DFT results

Compound; Space group; Method; Result; expt.
ScTl₃K₄O₈; No. 166; DFT (r2SCAN); "E_hull 29 meV per atom; atomisation energy per atom 3.89 eV per atom; density 6.42 g/cm^3; formation energy E_f calculated with spin–orbit coupling (SOC) -1.596 eV per atom"; -
Rb2NaTiF6; Immm; r2SCAN+U; "E_hull 0.0 meV per atom; density 3.84 g/cm^3"; -
AlYS₃; No. 148; DFT (r2SCAN); "E_hull 108 meV per atom; atomisation energy per atom 5.05 eV per atom; density 3.33 g/cm^3"; -
Hg₄BiS₂Cl₅; No. 4; r2SCAN+rVV10; "E_hull 0.0 meV per atom; atomisation energy per atom 2.27 eV per atom; density 6.18 g/cm^3; formation energy E_f calculated with spin–orbit coupling (SOC) -0.718 eV per atom"; -
AcIn₂CsBr₆; No. 146; r2SCAN+rVV10; "E_hull 102 meV per atom; atomisation energy per atom 3.46 eV per atom; density 4.47 g/cm^3; formation energy E_f calculated with spin–orbit coupling (SOC) -1.569 eV per atom"; -
C₁₀H₁₆BrCuN₄Se₂; No. 15; r2SCAN+rVV10; "E_hull 188 meV per atom; atomisation energy per atom 4.34 eV per atom; density 2.23 g/cm^3"; -
InSe; No. 140; r2SCAN+rVV10; "E_hull 98 meV per atom; atomisation energy per atom 3.23 eV per atom; density 5.88 g/cm^3"; InSe (phase not stated): density 5.55 g/cm³
BiBr₃; No. 12; r2SCAN+rVV10; "E_hull 0.0 meV per atom; atomisation energy per atom 2.56 eV per atom; density 5.28 g/cm^3; formation energy E_f calculated with spin–orbit coupling (SOC) -0.720 eV per atom"; BiBr3 (P21/c): cohesive energy 1.96 eV per atom (heats of formation), density 5.7 g/cm³ (298 K), formation enthalpy -63 kcal/mol (298 K)